Computed values

crystal, space group, method, calculated energy band gap [eV]
In5GaN5As, P3m1, DFT-HSE06, 0.00
K2Pb(CO3)2, R-3m, DFT-r2SCAN, 3.53
CsKHgCl4, P21/m, DFT-HSE06, 4.16
AgGaSnO2, P-3m1, r²SCAN+rVV10, 0.00